DFT results

GaZnMn2 (P4/mmm) by revTPSS → E_form -0.14 eV/atom
NiMg6O8 (Fm-3m) by r2SCAN+U → E_form -2.63 eV/atom
CaSrAsI (R3m) by LAK → E_form -1.64 eV/atom
PtNiCr (Imm2) by r²SCAN → E_form -0.21 eV/atom
Zn2Pt3Sc3 (P63/mcm) by r²SCAN → E_form -1.00 eV/atom
Ni10LaBa (Pmmm) by r²SCAN → E_form -0.06 eV/atom
Rb2CuRhBr6 (P-3m1) by r2SCAN+rVV10 → E_form -1.09 eV/atom
Ti3FeBaNa2KSi4O18 (P1) by r2SCAN+U → E_form -2.98 eV/atom
SnLiCs2Br5 (Cmc21) by r2SCAN+rVV10 → E_form -1.57 eV/atom
ZnLa2SrO5 (P21/c) by r²SCAN → E_form -3.03 eV/atom
Pd8PtMg3 (R-3m) by AM05 (remark: doubtful: it includes the strain energy of another functional's geometry) → E_form -0.27 eV/atom
zincblende CuF by r2SCAN-L → E_form -0.87 eV/atom
YCu2Ga2 (P4/nmm) by GGA-PBEsol → E_form -0.47 eV/atom
Ag3Pt (P4/mmm) by r²SCAN → E_form -0.01 eV/atom
GaInZrHf (P4mm) by SevenNet-l3i5 (machine-learned potential) (remark: doubtful: it relaxed to a cell whose proportions differ from the given one's by over 8%) → E_form -0.40 eV/atom
K2NaAlF6 (Fm-3m) by r²SCAN → E_form -3.47 eV/atom
ZrCu2TlF8 (C2/m) by r2SCAN+U → E_form -2.62 eV/atom
IrMn2Ra3O9 (R-3m) by r2SCAN+U → E_form -2.23 eV/atom
C2Cl6Br5SeTa (Cmc21) by PET-MAD-S 1.6+D3(BJ) (machine-learned potential) → E_form -0.58 eV/atom
Al3PAs2 (P3m1) by LDA → E_form -0.51 eV/atom
BiSbTe (Pnma) by r2SCAN+rVV10 → E_form -0.09 eV/atom
La8Al2Si (C2/m) by r²SCAN → E_form -0.31 eV/atom
NbS2 (P63mc) by r2SCAN+rVV10 → E_form -1.22 eV/atom; vs experimental value: NbS2 (phase not stated): formation enthalpy = -356 kJ/mol (298.15 K)
ZrNiP2 (Pnma) by r²SCAN → E_form -0.97 eV/atom
Bi3YSr3 (P213) by r2SCAN+rVV10 → E_form -1.13 eV/atom
CuSc3O6 (P-1) by r²SCAN → E_form -3.03 eV/atom
HfAu2Te3 (P21/m) by r2SCAN+rVV10 → E_form -0.45 eV/atom
BeK2I4 (P21/m) by r2SCAN+rVV10 → E_form -1.26 eV/atom
Au5Ag2Pd5 (C2/m) by r²SCAN → E_form -0.11 eV/atom
AuPdSc2 (P4/mmm) by r²SCAN → E_form -0.88 eV/atom
ferberite (FeWO4) (P2/c) by BLYP → E_form -1.93 eV/atom; vs experimental value: formation enthalpy = -1155 kJ/mol, or -1.9951 eV/atom (298 K)
N3H12RbSn4Cl12 (P1) by r2SCAN+rVV10 → E_form -0.99 eV/atom